Computed values

According to r2SCAN+rVV10, harmonic, monazite-type calcium sulphate (CaSO4) has a band-edge frequency ratio f_upper/f_lower of the first phononic bandgap calculated with r2SCAN (1 if no gap exists) of 1.23, a DFT-r2SCAN zero point energy of 91.7 meV/atom and a vibrational contribution to the entropy at 298 K (r²SCAN with dispersion) of 103.2 J/(mol K). In experiments on CaSO4 (anhydrite, Cmcm), the standard entropy is 106.5 J/(mol K) (298 K).
According to r2SCAN+U, vanadium monoxide (VO) [Pmmn, No. 59] has a vibrational entropy S_vib at T = 50 K of 0.8 J/(mol K), a vibrational entropy S_vib at T = 100 K of 5.2 J/(mol K), a vibrational entropy S_vib at T = 200 K of 20.0 J/(mol K), a vibrational entropy S_vib at T = 298 K of 34.0 J/(mol K), a vibrational entropy S_vib at T = 600 K of 64.4 J/(mol K) and a vibrational entropy S_vib at T = 1000 K of 89.0 J/(mol K). When VO (Fm-3m) is measured, the standard entropy is 39 J/(mol K) (298 K).
At the DFT-r2SCAN level, Ir6TiV [P4/mmm, No. 123] shows an E_hull of 0.0 meV/atom, a cohesive energy per atom of 7.18 eV per atom, a Fermi-level density of states of 0.46 per eV per atom, a band value of the electronic specific heat coefficient of 8.72 mJ/(mol K²), a ρ of 18.5 g/cm^3 and a formation energy per atom including spin-orbit coupling of -0.664 eV per atom.
According to DFT-r2SCAN, BiMgO3 [R3, No. 146] has a heat capacity Cv at 50 K of 16.0 J/(mol K), a heat capacity Cv at 100 K of 42.0 J/(mol K), a heat capacity Cv at 200 K of 82.0 J/(mol K), a heat capacity Cv at 298 K of 100.5 J/(mol K), a heat capacity Cv at 600 K of 117.5 J/(mol K) and a heat capacity Cv at 1000 K of 122.0 J/(mol K).
At the DFT-r2SCAN level, Pd12ScZr3 [P4/mmm, No. 123] shows an E_hull of 0.0 meV/atom, a cohesive energy per atom of 5.26 eV per atom, a Fermi-level density of states of 0.09 per eV per atom, a band value of the electronic specific heat coefficient of 3.2 mJ/(mol K²) and a ρ of 10.42 g/cm^3.
According to DFT-r2SCAN, HfSnSb [P4/nmm] has an E_hull of 33 meV/atom, a cohesive energy per atom of 4.44 eV per atom, a Fermi-level density of states of 0.39 per eV per atom, a band value of the electronic specific heat coefficient of 2.79 mJ/(mol K²), a ρ of 9.84 g/cm^3 and a formation energy per atom including spin-orbit coupling of -0.385 eV per atom.
According to DFT-r2SCAN, Co2La5Sn [I4/mcm, No. 140] has an E_hull of 73 meV/atom, a cohesive energy per atom of 4.30 eV per atom, a Fermi-level density of states of 0.64 per eV per atom, a band value of the electronic specific heat coefficient of 12.00 mJ/(mol K²), a ρ of 6.81 g/cm^3 and a formation energy per atom including spin-orbit coupling of -0.257 eV per atom.
According to DFT-r2SCAN, AgMn5Pd6 [Immm, No. 71] has an E_hull of 2 meV/atom, a cohesive energy per atom of 4.12 eV per atom, a Fermi-level density of states of 0.18 per eV per atom, a band value of the electronic specific heat coefficient of 5.0 mJ/(mol K²) and a ρ of 9.44 g/cm^3.
According to DFT-r2SCAN, Ag2Au2Sb [P4/mbm] has an E_hull of 98 meV/atom, a cohesive energy per atom of 3.00 eV per atom, a Fermi-level density of states of 0.33 per eV per atom, a band value of the electronic specific heat coefficient of 3.85 mJ/(mol K²), a ρ of 12.28 g/cm^3 and a formation energy per atom including spin-orbit coupling of 0.034 eV per atom.
According to r2SCAN+rVV10, Sb4Se3 [R-3m] has a vibrational entropy S_vib at T = 50 K of 59.5 J/(mol K), a vibrational entropy S_vib at T = 100 K of 142.1 J/(mol K), a vibrational entropy S_vib at T = 200 K of 250.6 J/(mol K), a vibrational entropy S_vib at T = 298 K of 317.8 J/(mol K), a vibrational entropy S_vib at T = 600 K of 438.2 J/(mol K) and a vibrational entropy S_vib at T = 1000 K of 527.1 J/(mol K).
According to r2SCAN+U, orthorhombic lanthanum titanium trioxide (LaTiO3) has a vibrational entropy S_vib at T = 50 K of 7.5 J/(mol K), a vibrational entropy S_vib at T = 100 K of 26.5 J/(mol K), a vibrational entropy S_vib at T = 200 K of 70.5 J/(mol K), a vibrational entropy S_vib at T = 298 K of 107.5 J/(mol K), a vibrational entropy S_vib at T = 600 K of 185.5 J/(mol K) and a vibrational entropy S_vib at T = 1000 K of 247.0 J/(mol K).
At the PBEsol+DMFT level, VRu2HfN4 [P3m1] shows a Sommerfeld coefficient γ of 11.224 mJ/(mol K²).
According to DFT-r2SCAN, InPd2Pt9 [P4/mmm, No. 123] has an E_hull of 8 meV/atom, a cohesive energy per atom of 5.31 eV per atom, a Fermi-level density of states of 1.36 per eV per atom, a band value of the electronic specific heat coefficient of 38.5 mJ/(mol K²), a ρ of 18.61 g/cm^3 and a formation energy per atom including spin-orbit coupling of -0.153 eV per atom.
At the DFT-r2SCAN level, OsPTi [P-62m, No. 189] shows an E_hull of 19 meV/atom, a cohesive energy per atom of 6.31 eV per atom, a Fermi-level density of states of 0.80 per eV per atom, a band value of the electronic specific heat coefficient of 5.67 mJ/(mol K²), a ρ of 10.77 g/cm^3 and a formation energy per atom including spin-orbit coupling of -0.901 eV per atom.
At the PBEsol+DMFT level, the Al2GaRhSc3Sn2 (010) surface [Amm2, No. 38] (6.0 Å thick layer) shows a Sommerfeld coefficient γ of 15.345 mJ/(mol K²).
According to r2SCAN, harmonic, at constant volume, NP2V5 [Pbam, No. 55] (element: V) has a molar heat capacity at constant volume at 298 K (harmonic, r²SCAN) of 162.4 J/(mol K).